Simulation summary

At the r2SCAN meta-GGA level, WGd$_3$O$_6$Cl$_3$ (space group P6$_3$/m) shows an energy above hull of 0.0 meV/atom, a cohesive energy of 6.24 eV/atom, a density of 7.45 g/cm³ and a formation energy with spin-orbit coupling of -3.080 eV/atom.
At the mBJ level, Mg3CdO4 (space group C2/m) (on the lattice of Mg3ZnO4) shows a computed smallest direct gap of 5.134 eV.
According to r2SCAN meta-GGA, intermetallic HfZr$_3$Al$_8$ (space group P3m1) has an interband ε2 (0.5 eV) of 59, an interband ε2 (0.75 eV) of 43, an interband ε2 (1 eV) of 40, an interband ε2 (1.25 eV) of 42, an interband ε2 (1.5 eV) of 29 and an interband ε2 (2 eV) of 24.
At the r²SCAN+SOC level, negative charge carriers (e⁻) in trigonal Cd₂OsC₆N₆ (space group P3̄1m) shows a highest power factor over relaxation time (with a coefficient of at least 100 microvolt per K, 300 K) of 3.4 ×10¹⁰ W/(m K² s).
At the r²SCAN+U level, Bi3NiMn2O9 (space group C2/c) shows a states at Fermi level with spin-orbit coupling of 0.07 per eV per atom.
At the r2SCAN meta-GGA level, SrYCuSe2S (space group Cmcm) shows a percent change of axes for 1 percent of volume (a) of 0.28, a percent change of axes for 1 percent of volume (b) of 0.41 and a percent change of axes for 1 percent of volume (c) of 0.31.
At the r2SCAN meta-GGA level, Y$_2$Rh$_5$Sb$_3$ (yttrium rhodium antimonide) (space group Cmc2$_1$) shows a plasma frequency of 1.93 eV, a rms Fermi velocity of 2.13 ×10⁵ m/s, a resistivity times mean free path of 29.7 ×10⁻¹⁶ Ω m², a lowest plasma frequency of 1.02 eV, a highest plasma frequency of 2.28 eV and a resistivity times mean free path along best axis of 21.9 ×10⁻¹⁶ Ω m².
According to r2SCAN meta-GGA, intermetallic Ba$_6$RhPdAg$_2$ (space group P2$_1$/c) has an energy of formation of -0.28 eV/atom.
At the r2SCAN meta-GGA level, intermetallic Ca$_2$Rh$_3$Au (space group R$\bar{3}$m) (remark: metallic, and in good metals electrons carry most of the heat) shows a bulk over shear modulus of 2.29, a longitudinal sound speed of 4.68 km/s, a transverse sound speed of 2.46 km/s, a mean sound speed of 2.75 km/s, a Debye temperature of 310 K and a minimum lattice thermal conductivity of 0.77 W/(m K).
According to SCAN+rVV10, CuNb$_2$Se$_6$ (copper niobium selenide) (space group C2/m) has a density of states within about 0.2 eV of the Fermi level of 0.370 states/eV per atom.
According to r²SCAN+rVV10, C$_{11}$H$_{17}$NO$_3$ (space group P1) has a bulk modulus of 11 GPa.
At the r2SCAN meta-GGA level, Na$_6$GaP$_3$ (sodium gallium phosphide) (space group P$\bar{1}$) shows a gap slope with pressure of 132 meV/GPa, a computed gap slope with log volume of -3.71 eV, a computed least direct gap slope with log volume of -3.37 eV and a hydrostatic bulk modulus of 28.2 GPa.
According to r2SCAN meta-GGA, Ba5Ca4Mg2 (space group Pbam) has an energy above hull of 38 meV/atom, a cohesive energy of 1.99 eV/atom and a density of 2.70 g/cm³.
According to r2SCAN meta-GGA, intermetallic Sc$_3$Pd$_{12}$Bi (space group P4/mmm) has a plasma frequency of 3.08 eV, a rms Fermi velocity of 3.93 ×10⁵ m/s, a resistivity times mean free path of 23.9 ×10⁻¹⁶ Ω m², a lowest plasma frequency of 2.54 eV, a highest plasma frequency of 3.32 eV and a resistivity times mean free path along best axis of 21.7 ×10⁻¹⁶ Ω m².
According to HSE06 hybrid DFT, cristobalite-type PNO (space group I2$_1$2$_1$2$_1$) has a computed smallest direct gap of 7.224 eV.
According to r²SCAN+rVV10, Cu2Ga2TeS3 (space group C2) has a bulk modulus of 79 GPa.